BeHg$_{3}$S$_{4}$ in I$\bar{4}$2m, #121 / DFT (r2SCAN) / total (electronic + ionic) dielectric constant 19.3
Al$_{3}$Ag$_{3}$Ni in R3m, #160 / PET-OMat-S (machine-learned potential) (remark: without LO-TO splitting) / highest optical phonon frequency at Γ 313 cm-1
Mo$_{2}$Co$_{2}$NaO$_{10}$H$_{3}$ in C2/m, #12 / r2SCAN+U / MFA critical temperature T$_{c}$ 13 K / Curie–Weiss temperature -12 K / total magnon bandwidth W$_{mag}$ 2.6 meV / fastest spin-wave speed 1.5 km s⁻¹
monoclinic praseodymium scandium borate(11$\bar{1}$) surface, top layer 3 O, then ScO, from the bulk band edges / hybrid DFT (HSE06) (remark: 4f levels left out) / valence band maximum below the vacuum level 7.88 eV